First-principles data

1. cubic ordered PbTe$_{0.25}$S$_{0.75}$ (Pm-3m, No. 221): PBE unit cell volume 235.9 Å³, number of atoms in the cell 8
2. tetragonal ThNd$_7$B$_{48}$ (I4/mmm, No. 139): r2SCAN unit cell volume 1123 Å³, number of formula units Z 2, volume per atom 10.03 Å³
3. tetragonal Zn$_2$Co$_2$N (P4/mmm, No. 123): PBEsol unit cell volume (5 atoms) 54.10 Å³
4. ZrSi2-type HfGe$_2$: PBEsol unit cell volume 208.9 Å³, number of atoms in the cell 12
5. trigonal GeSi$_5$C$_6$ (P3m1, No. 156): GFN1-xTB (tight binding) unit cell volume (12 atoms) 137.3 Å³
6. monoclinic NbTi$_3$Si$_8$ (Cm, No. 8): MACE-MPA-0 (machine-learned potential) unit cell volume 347.6 Å³, number of atoms in the cell 24
7. orthorhombic ordered TiMo$_{0.5}$W$_{0.5}$Ge$_2$Si$_2$ (C222, No. 21): PBEsol unit cell volume 343.8 Å³, number of atoms in the cell 24
8. Hf4CuGe4 (C2/m): r2SCAN unit cell volume 312.8 Å³, number of atoms in the cell 18
9. YAl2In3Te6 (C2/m): r2SCAN unit cell volume (Z = 2) 739.9 Å³
10. orthorhombic MgLiAsO$_4$ (Pnma, No. 62): r²SCAN+U unit cell volume (28 atoms) 301.6 Å³, volume per atom 10.77 Å³
11. rhombohedral ordered Ca$_2$Ge$_{0.5}$Si$_{0.5}$ (R-3m, No. 166): r2SCAN unit cell volume (hexagonal axes) 552.2 Å³, number of atoms in the cell 18
12. orthorhombic CrCd$_2$LiF$_8$ (Cmmm, No. 65): r²SCAN+U unit cell volume (Z = 2) 314.2 Å³
13. hexagonal LiKO (P6$_3$/mmc, No. 194): r2SCAN unit cell volume (6 atoms) 81.96 Å³, volume per atom 13.66 Å³
14. monoclinic ScOI (C2/m, No. 12): HSE06 unit cell volume 584.2 Å³, number of formula units Z 8, volume per atom 24.34 Å³
15. CdMg3S4 (Pmm2): SevenNet-0 (machine-learned potential) unit cell volume 190.7 Å³, number of formula units Z 1, volume per atom 23.84 Å³
16. rhombohedral InScS$_2$ (R-3m, No. 166): LDA unit cell volume (hexagonal axes) 248.9 Å³, number of atoms in the cell 12, volume per atom 20.74 Å³
17. rhombohedral MgSnPb$_2$Te$_4$ (R-3m, No. 166): r2SCAN unit cell volume (hexagonal axes, Z = 3) 770.9 Å³
18. trigonal ordered Hg$_{0.25}$Zn$_{0.75}$S (P3m1, No. 156): PBEsol unit cell volume (8 atoms) 164.9 Å³
19. trigonal BiAgCs$_2$Cl$_6$ (P-3m1, No. 164): r²SCAN+rVV10 unit cell volume (Z = 1) 305.4 Å³
20. triclinic Li$_3$Sc$_4$Cr$_3$O$_{24}$C$_6$ (P-1, No. 2): r2SCAN unit cell volume 408.0 Å³, number of atoms in the cell 40
21. In2Sc3N5 (R3m): PBEsol unit cell volume (hexagonal axes) 441.8 Å³, number of formula units Z 3
22. Ca2WInO6 (Fm-3m, cubic): TM unit cell volume 528.7 Å³, number of formula units Z 4
23. orthorhombic Pu$_2$PdTlS$_4$ (Cmcm, No. 63): r2SCAN unit cell volume 771.8 Å³, number of atoms in the cell 32
24. 1T-PdSe$_2$ (P-3m1, No. 164): rVV10 unit cell volume 63.08 Å³, number of atoms in the cell 3